Simulation summary

compound & space group & method & result \\
\hline
tetragonal Ni2CuAgN & No. 123 & r²SCAN & ħω_p (intraband, unscreened) 3.31 eV; lowest bare plasma energy over all polarisations 2.31 eV; lowest plasmon energy 11.03 eV; solar absorptivity of the opaque material 51 %; daylight transmission at 10 nm thickness 30 %; hyperbolic bandwidth 0.00 eV \\
monoclinic Zr4Al2S & No. 12 & r²SCAN & ħω_p (intraband, unscreened) 3.47 eV; lowest bare plasma energy over all polarisations 2.84 eV; lowest plasmon energy 16.78 eV; solar absorptivity of the opaque material 47 %; daylight transmission at 10 nm thickness 26 %; hyperbolic bandwidth 0.00 eV \\
orthorhombic NbCuZnAl & No. 47 & r²SCAN & ħω_p (intraband, unscreened) 4.43 eV; lowest bare plasma energy over all polarisations 3.94 eV; lowest plasmon energy 16.82 eV; solar absorptivity of the opaque material 51 %; daylight transmission at 10 nm thickness 33 %; hyperbolic bandwidth 0.00 eV \\
tetragonal Mg3Rh2Pd & No. 123 & r²SCAN & ħω_p (intraband, unscreened) 5.70 eV; lowest bare plasma energy over all polarisations 5.30 eV; lowest plasmon energy 15.01 eV; −ε_1/ε_2 at 633 nm 0.51; solar absorptivity of the opaque material 34 %; daylight transmission at 10 nm thickness 31 % \\
orthorhombic NiHfTe & No. 63 & r²SCAN+rVV10 & ħω_p (intraband, unscreened) 4.38 eV; lowest bare plasma energy over all polarisations 0.76 eV; lowest plasmon energy 17.64 eV; solar absorptivity of the opaque material 50 %; daylight transmission at 10 nm thickness 29 %; hyperbolic bandwidth 1.33 eV \\
orthorhombic Sr2ZnIn3 & No. 25 & r²SCAN & ħω_p (intraband, unscreened) 4.60 eV; lowest bare plasma energy over all polarisations 3.04 eV; lowest plasmon energy 10.79 eV; −ε_1/ε_2 at 633 nm 0.72; solar absorptivity of the opaque material 37 %; daylight transmission at 10 nm thickness 35 % \\
rhombohedral SrScZn17 & No. 160 & r²SCAN & ħω_p (intraband, unscreened) 4.02 eV; lowest bare plasma energy over all polarisations 3.83 eV; lowest plasmon energy 12.19 eV; −ε_1/ε_2 at 633 nm 0.01; solar absorptivity of the opaque material 32 %; daylight transmission at 10 nm thickness 12 % \\
tetragonal Sr2RhIrSi2 & No. 115 & r²SCAN+rVV10 & ħω_p (intraband, unscreened) 3.49 eV; lowest bare plasma energy over all polarisations 3.19 eV; lowest plasmon energy 12.34 eV; −ε_1/ε_2 at 633 nm 0.19; solar absorptivity of the opaque material 52 %; daylight transmission at 10 nm thickness 44 % \\
TaMoC & P3m1 & r²SCAN & ħω_p (intraband, unscreened) 5.34 eV; lowest bare plasma energy over all polarisations 5.14 eV; lowest plasmon energy 12.41 eV; solar absorptivity of the opaque material 43 %; daylight transmission at 10 nm thickness 22 %; hyperbolic bandwidth 0.00 eV \\
trigonal Au10Zn6Ga & No. 162 & r²SCAN & ħω_p (intraband, unscreened) 6.65 eV; lowest bare plasma energy over all polarisations 6.52 eV; −ε_1/ε_2 at 633 nm 1.1; solar absorptivity of the opaque material 21 %; daylight transmission at 10 nm thickness 26 %; hyperbolic bandwidth 0.00 eV \\
TiSbTe4 & C2/m & r²SCAN+rVV10 & ħω_p (intraband, unscreened) 3.13 eV; lowest bare plasma energy over all polarisations 2.44 eV; lowest plasmon energy 17.12 eV; solar absorptivity of the opaque material 52 %; daylight transmission at 10 nm thickness 31 %; hyperbolic bandwidth 0.00 eV \\
TmRe2 & P63/mmc & r²SCAN & ħω_p (intraband, unscreened) 4.20 eV; lowest bare plasma energy over all polarisations 3.98 eV; −ε_1/ε_2 at 633 nm 0.24; solar absorptivity of the opaque material 36 %; daylight transmission at 10 nm thickness 18 %; average interband ε₂ between 800 and 2500 nm 53 \\
rhombohedral Ca3Pt8In & No. 160 & r²SCAN & ħω_p (intraband, unscreened) 3.73 eV; lowest bare plasma energy over all polarisations 3.54 eV; −ε_1/ε_2 at 633 nm 0.12; solar absorptivity of the opaque material 39 %; daylight transmission at 10 nm thickness 22 %; hyperbolic bandwidth 0.00 eV \\
YMgB4 & Pbam & r²SCAN & ħω_p (intraband, unscreened) 4.17 eV; lowest bare plasma energy over all polarisations 2.89 eV; lowest plasmon energy 18.32 eV; solar absorptivity of the opaque material 54 %; daylight transmission at 10 nm thickness 41 %; hyperbolic bandwidth 0.00 eV \\
hexagonal Ti4In3 & No. 191 & r²SCAN & ħω_p (intraband, unscreened) 3.38 eV; lowest bare plasma energy over all polarisations 2.72 eV; lowest plasmon energy 14.50 eV; solar absorptivity of the opaque material 43 %; daylight transmission at 10 nm thickness 25 %; hyperbolic bandwidth 0.00 eV \\
orthorhombic Ta3FeRu2 & No. 65 & r²SCAN & ħω_p (intraband, unscreened) 4.29 eV; lowest bare plasma energy over all polarisations 3.31 eV; lowest plasmon energy 16.54 eV; solar absorptivity of the opaque material 42 %; daylight transmission at 10 nm thickness 19 %; hyperbolic bandwidth 0.00 eV \\
Ru2In2Ga & P4/mbm & r²SCAN & ħω_p (intraband, unscreened) 3.90 eV; lowest bare plasma energy over all polarisations 2.19 eV; lowest plasmon energy 13.51 eV; solar absorptivity of the opaque material 50 %; daylight transmission at 10 nm thickness 32 %; hyperbolic bandwidth 0.33 eV \\
monoclinic Sc4GeSe2S & No. 10 & r²SCAN & ħω_p (intraband, unscreened) 3.94 eV; lowest bare plasma energy over all polarisations 3.34 eV; lowest plasmon energy 18.14 eV; solar absorptivity of the opaque material 57 %; daylight transmission at 10 nm thickness 43 %; hyperbolic bandwidth 0.00 eV \\
monoclinic Pt8Al2Si & No. 12 & r²SCAN & ħω_p (intraband, unscreened) 3.73 eV; lowest bare plasma energy over all polarisations 2.90 eV; lowest plasmon energy 21.93 eV; −ε_1/ε_2 at 633 nm 0.14; solar absorptivity of the opaque material 38 %; daylight transmission at 10 nm thickness 22 % \\
orthorhombic La7Co2In2 & No. 65 & r²SCAN & ħω_p (intraband, unscreened) 2.36 eV; lowest bare plasma energy over all polarisations 2.09 eV; lowest plasmon energy 10.80 eV; −ε_1/ε_2 at 633 nm 0.04; solar absorptivity of the opaque material 44 %; daylight transmission at 10 nm thickness 24 % \\
IrGa3 & Cmcm & r²SCAN & ħω_p (intraband, unscreened) 4.38 eV; lowest bare plasma energy over all polarisations 3.37 eV; lowest plasmon energy 16.26 eV; solar absorptivity of the opaque material 45 %; daylight transmission at 10 nm thickness 24 %; hyperbolic bandwidth 0.00 eV \\
monoclinic Pt2Ag4Au5 & No. 12 & r²SCAN & ħω_p (intraband, unscreened) 6.25 eV; lowest bare plasma energy over all polarisations 5.59 eV; −ε_1/ε_2 at 633 nm 0.86; solar absorptivity of the opaque material 28 %; daylight transmission at 10 nm thickness 33 %; hyperbolic bandwidth 0.00 eV \\
cubic CaYCuGa & No. 216 & r²SCAN & ħω_p (intraband, unscreened) 4.63 eV; lowest plasmon energy 11.70 eV; solar absorptivity of the opaque material 45 %; daylight transmission at 10 nm thickness 31 %; average interband ε₂ between 800 and 2500 nm 21 \\
cubic Ag7Au & No. 225 & r²SCAN & ħω_p (intraband, unscreened) 8.70 eV; −ε_1/ε_2 at 633 nm 12; solar absorptivity of the opaque material 9 %; daylight transmission at 10 nm thickness 61 %; average interband ε₂ between 800 and 2500 nm 5.0 \\
cubic CoRhGa2 & No. 225 & r²SCAN & ħω_p (intraband, unscreened) 4.88 eV; lowest plasmon energy 19.61 eV; −ε_1/ε_2 at 633 nm 0.23; solar absorptivity of the opaque material 45 %; daylight transmission at 10 nm thickness 27 %; average interband ε₂ between 800 and 2500 nm 17 \\
rhombohedral Y2Ru3Zn & No. 166 & r²SCAN & ħω_p (intraband, unscreened) 4.26 eV; lowest bare plasma energy over all polarisations 3.95 eV; lowest plasmon energy 14.59 eV; −ε_1/ε_2 at 633 nm 0.32; solar absorptivity of the opaque material 36 %; daylight transmission at 10 nm thickness 20 % \\
monoclinic LaY2ScAs4 & No. 10 & r²SCAN+rVV10 & ħω_p (intraband, unscreened) 1.56 eV; lowest bare plasma energy over all polarisations 1.51 eV; lowest plasmon energy 15.94 eV; solar absorptivity of the opaque material 61 %; daylight transmission at 10 nm thickness 38 %; hyperbolic bandwidth 0.00 eV \\
tetragonal SrPdN & No. 131 & r²SCAN & ħω_p (intraband, unscreened) 4.17 eV; lowest bare plasma energy over all polarisations 0.56 eV; lowest plasmon energy 12.00 eV; solar absorptivity of the opaque material 55 %; daylight transmission at 10 nm thickness 69 %; hyperbolic bandwidth 0.96 eV \\
orthorhombic Sc2PtZn3 & No. 69 & r²SCAN & ħω_p (intraband, unscreened) 4.25 eV; lowest bare plasma energy over all polarisations 3.33 eV; lowest plasmon energy 7.37 eV; −ε_1/ε_2 at 633 nm 0.53; solar absorptivity of the opaque material 38 %; daylight transmission at 10 nm thickness 35 % \\
monoclinic Ca3Pd4Ga7 & No. 12 & r²SCAN & ħω_p (intraband, unscreened) 4.02 eV; lowest bare plasma energy over all polarisations 3.08 eV; lowest plasmon energy 13.08 eV; −ε_1/ε_2 at 633 nm 0.58; solar absorptivity of the opaque material 31 %; daylight transmission at 10 nm thickness 24 % \\
monoclinic Sr2Ir2Si2B & No. 12 & r²SCAN & ħω_p (intraband, unscreened) 3.30 eV; lowest bare plasma energy over all polarisations 1.98 eV; lowest plasmon energy 14.36 eV; solar absorptivity of the opaque material 56 %; daylight transmission at 10 nm thickness 37 %; hyperbolic bandwidth 0.00 eV \\
Sn6SbTe3S2 & C2/m & r²SCAN+rVV10 & ħω_p (intraband, unscreened) 3.33 eV; lowest bare plasma energy over all polarisations 3.13 eV; lowest plasmon energy 15.24 eV; −ε_1/ε_2 at 633 nm 0.11; solar absorptivity of the opaque material 36 %; daylight transmission at 10 nm thickness 11 % \\